Ba6SnSiO2 [P4/mmm] | HSE06 | theoretical band gap: 0.00 eV